Computed values

crystal, symmetry, case, functional, result
MgCdTe2, #156, calculated at 300 K, r2SCAN+rVV10, force from third-order IFCs as % of that from second-order IFCs at classical thermal displacements 24; Γ_4ph as a percentage of Γ_total for heat-carrying phonons 25; off-diagonal contribution to lattice thermal conductivity in percent 1
LaRhGe, #14, -, r2SCAN, number of electrons in occupied 4s states per Ge atom 1.4; centroid of the occupied Ge 4s PDOS (E_F = 0) -8.92 eV; number of electrons in occupied 4p states per Ge atom 2.8; centroid of the occupied Ge 4p PDOS (E_F = 0) -2.86 eV